## Li5PS (P4/mmm, #123)
vdW-DF3-opt2 results
hole effective mass mh* harmonically averaged over directions: 0.446 m₀